{"compound": "ScOBr", "space_group": "No. 166", "method": "r2SCAN+D4, harmonic, at constant volume", "harmonic heat capacity at 298 K by r2SCAN [J/(mol K)]": 63.0}
{"compound": "Pd2Mn", "space_group": "No. 62", "method": "r2SCAN, harmonic, at constant volume", "harmonic heat capacity at 298 K by r2SCAN [J/(mol K)]": 71.4}